DFT results

BaBiO(AsO4) (P-1), electrons
functional: HSE06 + SOC
Seebeck coefficient at 300 K and a carrier concentration of 1e+18 cm⁻³: -576 μV K⁻¹
Seebeck coefficient at 300 K and a carrier concentration of 1e+19 cm⁻³: -380 μV K⁻¹
Seebeck coefficient at 300 K and a carrier concentration of 1e+20 cm⁻³: -198 μV K⁻¹
Seebeck coefficient at 300 K and a carrier concentration of 1e+21 cm⁻³: -72 μV K⁻¹

CaThBr6 (Pmma), electrons
functional: HSE06 + SOC
Seebeck coefficient at 300 K and a carrier concentration of 1e+18 cm⁻³: -571 μV K⁻¹
Seebeck coefficient at 300 K and a carrier concentration of 1e+19 cm⁻³: -372 μV K⁻¹
Seebeck coefficient at 300 K and a carrier concentration of 1e+20 cm⁻³: -175 μV K⁻¹
Seebeck coefficient at 300 K and a carrier concentration of 1e+21 cm⁻³: -19 μV K⁻¹